Computed values

hexagonal O8 V3 Zn2 (space group P6<sub>3</sub>mc) | r²SCAN+U (remark: has imaginary modes; without LO-TO splitting) | highest zone-center phonon 743 cm-1
orthorhombic SrSnO<sub>3</sub> (strontium stannate) (space group Imma) | DFT-r2SCAN | percent change of axes for 1 percent of volume (a) 0.36 | percent change of axes for 1 percent of volume (b) 0.37 | percent change of axes for 1 percent of volume (c) 0.27
monoclinic Ce1 Cs1 Se3 Sn1 (space group P2<sub>1</sub>/m) | r²SCAN+rVV10 | mean Bader charge (Cs) 0.80 e | mean Bader charge (Ce) 1.80 e | mean Bader charge (Sn) 0.72 e | mean Bader charge (Se) -1.11 e
VCoPt2 (space group P4/mmm) | DFT-r2SCAN | interband ε2 (3 eV) 19 | interband ε2 (5 eV) 7.3
CsCl-type NiGa | DFT-r2SCAN | reflectance (450 nm) 46 % | reflectance (550 nm) 44 % | reflectance (633 nm) 38 % | reflectance (650 nm) 38 %
monoclinic Ba1 O8 P2 Pt1 (space group C2/m), hole transport | HSE06 with spin–orbit coupling | Seebeck coefficient at 300 K (doping 1e+18 per cm³) 679 μV/K | Seebeck coefficient at 300 K (doping 1e+19 per cm³) 480 μV/K | Seebeck coefficient at 300 K (doping 1e+20 per cm³) 282 μV/K | Seebeck coefficient at 300 K (doping 1e+21 per cm³) 92 μV/K
monoclinic Al2 Cu2 S1 Te3 (space group C2) | DFT-r2SCAN | formation energy -0.53 eV/atom
orthorhombic Cr2 Dy1 Nd1 O8 (space group F222) | DFT-HSE06 (remark: 4f levels left out) | calculated band gap 2.05 eV
monoclinic HgNO<sub>3</sub> (mercurous nitrate) (space group P2<sub>1</sub>) | r²SCAN+rVV10 | mean Bader basin volume (Hg) 24.7 Å³ | mean Bader basin volume (N) 5.7 Å³ | mean Bader basin volume (O) 14.1 Å³
Ag6ZnIn3 (space group P21/m) | DFT-r2SCAN | electrons per atom (filled shells, In 5p) 2.5 | band centre from the Fermi level (filled shells, In 5p) -3.45 eV
AlN (aluminum nitride), S–Y defect pair (SN–YAl) | PBE0 | transition level above valence band (+1/0) 5.45 eV
Sm2Fe2O3Se2 (space group I4/mmm) | r²SCAN shifted to the HSE06 gap | refractive index at long wavelengths 2.34 | electronic permittivity 5.49 | refractive index at 589 nm 2.44 | birefringence at long wavelengths 0.167 | birefringence at 589 nm 0.215 | Abbe number 17